Rb4Pb3Sn (space group P-43n) by r2SCAN+rVV10 => shear modulus of elasticity 6 GPa, Young's modulus 16 GPa
GdRu₄Sn₆ (space group I4̄2m) by r²SCAN => shear modulus of elasticity 63 GPa, Young's modulus 162 GPa
orthorhombic-II ZrO₂ by r²SCAN => shear modulus of elasticity 99 GPa, Young's modulus 260 GPa [expt.: ZrO2 (phase not stated): shear modulus = 95 GPa (ceramic, 298 K, dense, CaO-stabilised), Young's modulus = 200 GPa (structural ceramic)]
CuBe₃ (space group P6₃/mmc) by r²SCAN => shear modulus of elasticity 86 GPa, Young's modulus 215 GPa
orthorhombic HoNiO₃ by GGA-PBE => shear modulus of elasticity 72 GPa, Young's modulus 192 GPa
KB₂O₃F (space group P321) by r²SCAN => shear modulus of elasticity 37 GPa, Young's modulus 91 GPa
ThAgSbO (space group P4/nmm) by r²SCAN => shear modulus of elasticity 49 GPa, Young's modulus 126 GPa
RbIn₃Te₄ (space group P4/mcc) by r2SCAN+rVV10 => shear modulus of elasticity 14.8 GPa, Young's modulus 36.7 GPa
CsBe₂(BO₃)F₂ (space group R32) by r2SCAN+rVV10 => shear modulus of elasticity 38 GPa, Young's modulus 94 GPa
ScWF₆ (space group Fm3̄m) by r²SCAN => shear modulus of elasticity 31 GPa, Young's modulus 83 GPa
Bi₂ThO₄Cl₂ (space group I4/mmm) by r²SCAN => shear modulus of elasticity 29 GPa, Young's modulus 75 GPa
tsumoite (BiTe) by r2SCAN+rVV10 => shear modulus of elasticity 19 GPa, Young's modulus 48 GPa
MnZn₂As₂ (space group P3̄m1) by r²SCAN => shear modulus of elasticity 33 GPa, Young's modulus 85 GPa
GdCu₂Ge₂ (space group I4/mmm) by r²SCAN => shear modulus of elasticity 61 GPa, Young's modulus 155 GPa
LiNbO2 (space group P63/mmc) by GGA-PBE => shear modulus of elasticity 98 GPa, Young's modulus 242 GPa
SrAlSn (space group P3m1) by r²SCAN => shear modulus of elasticity 32 GPa, Young's modulus 76 GPa
TiNiAl (space group Cmcm) by r²SCAN => shear modulus of elasticity 97.1 GPa, Young's modulus 240 GPa
CoNbO₄ (space group I4₁md) by r2SCAN+U => shear modulus of elasticity 111 GPa, Young's modulus 288 GPa
LuRu₃B₂ (space group P6/mmm) by GGA-PBEsol => shear modulus of elasticity 118 GPa, Young's modulus 305 GPa
ordered Hg₀.₈Cd₀.₂O (space group C2) by r2SCAN+rVV10 => shear modulus of elasticity 20 GPa, Young's modulus 53 GPa
ScSF (space group P4/nmm), no spin by GGA-PBE => shear modulus of elasticity 56 GPa, Young's modulus 144 GPa
YReB₄ (space group Cmmm) by GGA-PBE => shear modulus of elasticity 193 GPa, Young's modulus 453 GPa
VReB (space group Cmcm) by r²SCAN => shear modulus of elasticity 200 GPa, Young's modulus 498 GPa
ZrB (space group Pnma) by GGA-PBE => shear modulus of elasticity 133.8 GPa, Young's modulus 318 GPa